First-principles data

[r2SCAN+SOC] Ti3CrMg2S8 (R-3m, #166): spin magnetisation = 0.25 T